{"formula": "CuZnSe₂", "sg": "R3m", "xc": "DFT-r2SCAN", "energy above hull [meV/atom]": 40, "cohesive energy [eV/atom]": 3.09, "states at Fermi level [per eV per atom]": 0.46, "unenhanced Sommerfeld coefficient [mJ/(mol K²)]": 4.36, "density [g/cm³]": 5.57}
{"formula": "NiCuAs₂", "sg": "P3̄m1", "xc": "DFT-r2SCAN", "energy above hull [meV/atom]": 56, "cohesive energy [eV/atom]": 3.73, "states at Fermi level [per eV per atom]": 0.34, "unenhanced Sommerfeld coefficient [mJ/(mol K²)]": 3.20, "density [g/cm³]": 7.51}
{"formula": "MgZn₁₁Ga", "sg": "C2/m", "xc": "DFT-r2SCAN", "energy above hull [meV/atom]": 61, "cohesive energy [eV/atom]": 1.58, "states at Fermi level [per eV per atom]": 0.24, "unenhanced Sommerfeld coefficient [mJ/(mol K²)]": 7.5, "density [g/cm³]": 6.82}
{"formula": "TiIr", "sg": "Cmcm", "xc": "DFT-r2SCAN", "energy above hull [meV/atom]": 9, "cohesive energy [eV/atom]": 6.85, "states at Fermi level [per eV per atom]": 0.27, "unenhanced Sommerfeld coefficient [mJ/(mol K²)]": 1.30, "density [g/cm³]": 13.04, "formation energy with spin-orbit coupling [eV/atom]": -0.940}